[BEEF-vdW against the same mixture relaxed again] orthorhombic V2B3 (Cmcm, orthorhombic), compare: mixture: formation energy from competing phases (BEEF-vdW) = 1 meV/atom